Compound	Symmetry	Method	Remark	Result
cubic lanthanum aluminium oxide	-	MS2	-	unit cell volume 53.74 Å³; number of formula units Z 1
Ga4Se3S	Cm	DFT (LDA)	-	volume of the unit cell (16 atoms) 366.7 Å³
Mn3SnN	R-3m	MACE-MPA-0 (machine-learned potential)	doubtful	cell volume V (hexagonal axes) 187.1 Å³; number of formula units Z 3; volume per atom 12.47 Å³
stannous telluride	R3m, rhombohedral	mBEEF	-	unit-cell volume (hexagonal axes) 188.9 Å³; number of atoms in the cell 6
FePt₂Ni intermetallic	P4/mmm, tetragonal	MACE-MPA-0 (machine-learned potential)	-	cell volume 55.12 Å³; number of formula units Z 1
Pd₅Al₂ intermetallic	Cccm, orthorhombic	DFT-r2SCAN	-	unit cell volume (28 atoms) 412.7 Å³; volume per atom 14.74 Å³
BaAs₂O₆	C2/c, monoclinic	r2SCAN+rVV10	-	conventional cell volume 504.0 Å³; number of atoms in the cell 36
MgInSnAs	P4mm	TM	-	cell volume V 90.70 Å³; number of formula units Z 1
Ge2S3Se	Pm	rVV10	-	unit cell volume (6 atoms) 127.6 Å³; volume per atom 21.27 Å³
inverse spinel nickel(II) aluminate	P4₁22, tetragonal	r2SCAN+U	-	volume of the conventional unit cell (28 atoms) 259.8 Å³
Co₂NiAl₂ intermetallic	R3m, rhombohedral	EAM (force field)	-	volume of the unit cell (hexagonal axes) 190.5 Å³; number of formula units Z 3
BSiPN₄	R3, rhombohedral	MACE-MPA-0 (machine-learned potential)	-	cell volume V (hexagonal axes, Z = 3) 251.0 Å³
boron antimonide	F4̄3m, cubic	DFT-PBE	-	unit cell volume 148.1 Å³; number of formula units Z 4; volume per atom 18.52 Å³
ordered Cs₀.₅Na₀.₅MgH₃	Fm3̄m, cubic	DFT-r2SCAN	-	cell volume 535.6 Å³; number of atoms in the cell 40; volume per atom 13.39 Å³
CsAuCuBr₃ (cesium gold copper bromide)	Ama2, orthorhombic	WC	-	conventional cell volume 687.4 Å³; number of formula units Z 4
cubic pyrochlore bismuth pyrotitanate	-	DFT-r2SCAN	-	cell volume V 1100 Å³; number of formula units Z 8
trigonal elemental selenium	P3₂21, trigonal	PBE+D3(BJ)	-	unit-cell volume 73.29 Å³; number of atoms in the cell 3
SnSe₂O₆	P2₁/c, monoclinic	WC	-	unit cell volume 272.3 Å³; number of formula units Z 2
Ag₃ZnO₂ (silver zinc oxide)	P31m, trigonal	DFT-r2SCAN	-	conventional cell volume 1012 Å³; number of formula units Z 12
Ba₈RhN₂ (barium rhodium nitride)	C2/m, monoclinic	r2SCAN+rVV10	-	unit cell volume (Z = 2) 1079 Å³; volume per atom 49.05 Å³
SrCdZn2Si2	P-3m1	DFT-r2SCAN	-	unit cell volume 123.8 Å³; number of atoms in the cell 6; volume per atom 20.63 Å³
SrZn₅ intermetallic	P6/mmm, hexagonal	optB88-vdW	-	unit-cell volume 109.3 Å³; number of formula units Z 1
Au₈Sn intermetallic	I4/mmm, tetragonal	SOGGA	-	unit cell volume (Z = 2) 311.5 Å³
ordered In₀.₆Al₀.₄As	R3m, rhombohedral	vdW-DF3-opt1	-	conventional cell volume (hexagonal axes) 787.3 Å³; number of atoms in the cell 30
Si₅C₄Ge	Cm, monoclinic	PET-OMAD-S (machine-learned potential)	-	cell volume V 238.2 Å³; number of formula units Z 2
La₂Ni₄AlSn₃ intermetallic	P4̄m2, tetragonal	DFT-r2SCAN	-	cell volume (Z = 1) 196.7 Å³
CsRbY2Se4	P-6m2	DFT-HSE06	-	cell volume 252.6 Å³; number of formula units Z 1
HgBe₅S₃Se₃	P3m1, trigonal	DFT-r2SCAN	-	cell volume 209.8 Å³; number of formula units Z 1
ZnCd₂Hg₃S₃Te₃	Cm, monoclinic	PET-OMat-S (machine-learned potential)	-	cell volume (24 atoms) 729.3 Å³
Fe₃Ga₂Ge (iron gallium germanide)	P6/mmm, hexagonal	DFT-r2SCAN	-	unit cell volume 88.08 Å³; number of formula units Z 1; volume per atom 14.68 Å³
Sc6GaSi2	P-62m	DFT-r2SCAN	-	conventional cell volume (Z = 1) 186.0 Å³
Sc₂FePt₉ intermetallic	P4/mmm, tetragonal	DFT-r2SCAN	-	unit cell volume (Z = 1) 184.8 Å³